Simulation summary

r2SCAN+rVV10 gives double perovskite Cs$_2$NaYBr$_6$ a density ρ of 4.04 g/cm^3, an E$_{hull}$ (compound itself excluded from the hull) of -11 meV atom⁻¹ and an atomisation energy per atom of 3.70 eV per atom. Experimentally, Cs2NaYBr6 (Fm-3m) has a density of 3.9 g/cm³ (Ce-doped).